DFT-PBE run on Zr3Si3N8 (P-6) finished: conventional cell volume = 193.8 Å³, number of atoms in the cell = 14
SCAN run on MgTiCuZn (F4̄3m, #216) finished: conventional cell volume = 237.8 Å³, number of atoms in the cell = 16
mBEEF run on Ta₂Nb₅ (C2/m, #12) finished: volume of the conventional unit cell (Z = 2) = 244.4 Å³
PET-MAD-S 1.6+D3(BJ) (machine-learned potential) run on β-KBiS₂ finished: volume of the unit cell (hexagonal axes, Z = 3) = 321.8 Å³, volume per atom = 26.81 Å³